DFT results

Calculations on K3PaPu2Se6 (C2/m) with r2SCAN+rVV10 yield a net magnetic moment of 1.0 μB per atom.
Calculations on Na₂H₄GaO₄Cl (No. 129) with MACE-MPA-0+D3(BJ) (machine-learned potential) (remark: without LO-TO splitting) yield a highest zone-center phonon frequency of 3517 cm⁻¹.
With r2SCAN+U+rVV10, we obtain for NiBr2 (R-3m) (at 600 K) a lattice thermal conductivity within one 100 nm grain (a) of 4.0 W/(m K), a lattice thermal conductivity within one 100 nm grain (b) of 4.0 W/(m K) and a lattice thermal conductivity within one 100 nm grain (c) of 0.37 W/(m K).
With r2SCAN+U+rVV10, we obtain for HgWCl₆ (No. 12) a volume of 26 Å³ per atom.
Calculations on a neutral Sb vacancy (site 1 of 4) in Ga5AlSb6 (Pmm2) (24-atom cell, from the pure elements) with mBEEF (remark: doubtful: it includes the strain energy of another functional's geometry) yield a formation energy of 3.2 eV.
Calculations on SrV₂As₂ (No. 139) with r²SCAN yield a wavelength (dip in reflectance) of 550 nm and a reflectance (dip in reflectance) of 31 %.
With r2SCAN+rVV10, we obtain for BaSrZn₂Bi₄ (No. 107) a colour CIELAB (L*) of 70, a colour CIELAB (a*) of -1, a colour CIELAB (b*) of -13 and a colour CIELAB (C*) of 13.
Calculations on Na2VO3 (Pnma) with r²SCAN (remark: without scattering by spins) yield a lattice thermal conductivity along a at 300 K by the Boltzmann equation in r2SCAN of 4.28 W/(m K), a lattice thermal conductivity along b at 300 K by the Boltzmann equation in r2SCAN of 2.48 W/(m K), a lattice thermal conductivity along c at 300 K by the Boltzmann equation in r2SCAN of 2.19 W/(m K), a mean lattice thermal conductivity with one isotope of each element at 300 K by the Boltzmann equation in r2SCAN of 3.00 W/(m K) and a lattice thermal conductivity in its best direction at 300 K by the Boltzmann equation in r2SCAN of 4.28 W/(m K).